| Crystal | Symmetry | Functional | Remark | Magnetic moment per atom [μB/atom] |
|---|---|---|---|---|
| Ca3 N6 Pu2 Y1 | C2/m, No. 12 | r²SCAN | - | 0.58 |
| Pd1 Sc6 Te2 | P6̄2m, No. 189 | r²SCAN | - | 0.04 |
| Cr1 H6 Mg1 Na2 | P4/mmm, No. 123 | r²SCAN | - | 0.00 |
| Cu1 Hg1 Pu1 | P6̄2m, No. 189 | r²SCAN | - | 0.00 |
| Er2 Ge5 Ru3 | Ibam, No. 72 | r²SCAN | 4f moments left out | 0.00 |
| Co1 Mg1 Pt1 Sc1 | F4̄3m, No. 216 | r²SCAN | - | 0.00 |
| Ag7SiF12 | R-3 | r²SCAN | - | 0.05 |
| CoAu2Mo2Te5 | R-3m | r2SCAN+rVV10 | the magnetic order is undecided | 0.29 |
| Ir3 O10 Sr4 | P2₁/c, No. 14 | r²SCAN | the magnetic order is undecided | 0.06 |
| SNGS (Sr₃Ga₃NbSi₂O₁₄) | P321, No. 150 | r²SCAN | - | 0.00 |
| TaMoO | C2 | r²SCAN | - | 0.00 |
| TaMnB3 | Cmcm | r²SCAN | - | 0.00 |
| dicalcium cuprate (Ca₂CuO₃) | Immm, No. 71 | rev-vdW-DF2 | in its own antiferromagnetic order | 0.00 |
| Br6 Cl2 In2 Mn1 | C2/m, No. 12 | r2SCAN+U+rVV10 | - | 0.00 |
| Ca1 Gd1 Lu1 O4 | Pnma, No. 62 | r²SCAN | - | 0.00 |
| CuVO2(OH)2 | C2/c | r2SCAN+rVV10 | - | 0.00 |
| zincblende beryllium selenide | F4̄3m, No. 216 | r²SCAN | - | 0.00 |
| C1 Mn2 Zn1 | R3m, No. 160 | DFT-LDA | - | 0.78 |
| Al1 Cr1 Ge1 Se5 | Cm, No. 8 | r2SCAN+rVV10 | - | 0.00 |
| Ni2 Np1 Si2 | I4/mmm, No. 139 | DFT-LDA | not the ground state | 0.67 |
| Ni2 Sb3 | R3̄c, No. 167 | r²SCAN | - | 0.00 |
| Au3 Sb4 V2 | P6₃/mmc, No. 194 | r²SCAN | - | 0.00 |
| Fe3Pd | Pm-3n | r²SCAN | - | 2.29 |
| Pt1 Se6 Ti1 V1 | P3m1, No. 156 | r2SCAN+rVV10 | - | 0.13 |